Calculated properties

- BaBr2·2H2O in C2/c: r2SCAN low-frequency dielectric constant 8.6 [experiment: static permittivity 10.95 (291 K, at 63 MHz, powder value converted to compact solid, high-frequency powder measurement)]
- ferrous fluoride in Pbcn: r2SCAN+U convex hull distance ΔE_hull 24 meV/atom, density 4.25 g/cm³ [experiment: FeF2 (rutile, P42/mnm): density 4.28 g/cm³]
- RhSbS3 in Pnma: r2SCAN convex hull distance ΔE_hull 12 meV/atom, cohesive energy of the solid 3.85 eV per atom, density 5.31 g/cm³, formation energy with SOC -0.479 eV per atom
- NaSmS2 in R-3m, temperature: 300 K: r2SCAN median group velocity of heat-carrying phonons along the direction of lowest thermal conductivity 1.9 km/s, median lifetime of phonons carrying heat along the worst-conducting direction 25 ps